DFT results

HSEsol predicts that tetragonal ordered Sc₀.₈₇₅Al₀.₁₂₅N in I4/mmm, No. 139 has a theoretical E_g of 0.98 eV. DD-RSH-CAM gives orthorhombic Zn₄CdMgS₆ in Pmm2, No. 25 a theoretical E_g of 3.77 eV.